Calculated properties

Formula & Symmetry & Functional & Cell volume [Å³] & Number of formula units Z \\
\hline
ZrTeSe & No. 11 & optB86b-vdW & 167.8 & 2 \\